Computed values

RbCeZn2Cl8 (space group R-3, No. 148) by r2SCAN+U → ΔEf -1.94 eV/atom